Simulation summary

compound & space group & functional & spin magnetization μ₀M [T] & measured \\
\hline
intermetallic Ni$_3$Pt$_4$Al$_2$ & C2/m & r2SCAN + spin-orbit coupling & 0.18 & - \\
intermetallic Ta$_6$Fe$_5$Ru & Cmmm & r2SCAN + spin-orbit coupling & 0.38 & - \\
intermetallic Co$_2$Ni$_3$ & I4/mmm & r2SCAN + spin-orbit coupling & 1.27 & Ni0.6Co0.4 (alloy, fcc, Fm-3m): saturation magnetisation 1.16 T \\
magnesium cobalt nickel boride (Mg$_2$Co$_5$NiB$_2$) & P4/mbm & r2SCAN + spin-orbit coupling & 0.46 & - \\